DFT results

Task: estimate the r²SCAN result for CaPuO2Br [P21/m].
Answer: volume of the unit cell (Z = 2) 213.4 Å³

Task: estimate the GGA-PBE result for cubic elpasolite CrNaK2F6.
Answer: cell volume (40 atoms) 593.1 Å³

Q: What does GGA-PBE give for CdPbSeTe [No. 160]?
A: The unit cell volume (hexagonal axes) is 348.7 Å³ and the number of atoms in the cell is 12.

Q: What does r²SCAN give for Ba5B2O2N4 [No. 139]?
A: The conventional cell volume is 551.5 Å³, the number of formula units Z is 2 and the volume per atom is 21.21 Å³.

Q: What does r²SCAN give for Bi2TaSbO8 [Pmmm]?
A: The volume of the unit cell (12 atoms) is 170.8 Å³ and the volume per atom is 14.23 Å³.

Task: estimate the GGA-PBEsol result for In2Al2N3As [Pmm2].
Answer: conventional cell volume 122.2 Å³ and number of atoms in the cell 8

Task: estimate the optPBE-vdW result for Y2Se3 [R-3m].
Answer: unit cell volume (hexagonal axes, Z = 3) 440.0 Å³

Task: estimate the GGA-PBEsol result for Pb3Ba [No. 166].
Answer: cell volume V (hexagonal axes, 36 atoms) 1168 Å³

Q: What does PET-OMAD-S (machine-learned potential) give for ZnMg4S3Se2 [No. 160]?
A: The unit-cell volume (hexagonal axes) is 696.2 Å³, the number of formula units Z is 3 and the volume per atom is 23.21 Å³.

Task: estimate the r²SCAN result for Au2NiTe2 [No. 72].
Answer: unit cell volume (20 atoms) 419.6 Å³

Task: estimate the r²SCAN+rVV10 result for CdTlKTe2 [No. 12].
Answer: unit cell volume (Z = 4) 726.6 Å³ and volume per atom 36.33 Å³

Q: What does r²SCAN+rVV10 give for BiHgLi2 [No. 139]?
A: The unit cell volume is 162.9 Å³, the number of formula units Z is 2 and the volume per atom is 20.36 Å³.

Task: estimate the r²SCAN result for ZrScSrN3 [No. 186].
Answer: cell volume V (12 atoms) 161.8 Å³ and volume per atom 13.48 Å³

Q: What does PET-MAD-S 1.6 (machine-learned potential) give for WMoCaSrO8 [No. 82]?
A: The volume of the conventional unit cell is 331.5 Å³ and the number of formula units Z is 2.

Q: What does PET-OMat-S (machine-learned potential) give for w-aluminum nitride?
A: The unit-cell volume is 42.53 Å³, the number of atoms in the cell is 4 and the volume per atom is 10.63 Å³.

Q: What does LDA give for LaSi2 (lanthanum disilicide) [No. 139]?
A: The cell volume (Z = 2) is 144.0 Å³.

Task: estimate the r²SCAN result for IrNiP [No. 216].
Answer: cell volume (12 atoms) 156.4 Å³

Task: estimate the PET-MAD-S 1.6 (machine-learned potential) result for SnPbSSe [No. 123].
Answer: unit cell volume 109.0 Å³ and number of formula units Z 1

Task: estimate the GGA-PBE result for TaCrC2 [P-6m2].
Answer: unit-cell volume (Z = 1) 46.83 Å³

Q: What does HSE give for GaAl3In6P10 [No. 6]?
A: The unit cell volume is 469.8 Å³ and the number of formula units Z is 1.

Task: estimate the r²SCAN+rVV10 result for Mg2SrN2 [No. 164].
Answer: unit cell volume 71.00 Å³ and number of formula units Z 1

Task: estimate the GGA-PBE result for NiFeMo [No. 11].
Answer: unit cell volume 147.6 Å³ and number of formula units Z 4

Q: What does PET-OMAD-S (machine-learned potential) give for CuV3TiTa [No. 160]?
A: The unit cell volume (hexagonal axes, Z = 3) is 253.0 Å³ and the volume per atom is 14.06 Å³.

Task: estimate the r²SCAN result for AgNiSr [No. 11].
Answer: cell volume (36 atoms) 869.0 Å³